Within r2SCAN meta-GGA, Hf$_3$B$_2$Te in P$\bar{3}$m1, #164 is found to have a conventional cell volume of 103.1 Å³, a number of formula units Z of 1 and a volume per atom of 17.19 Å³.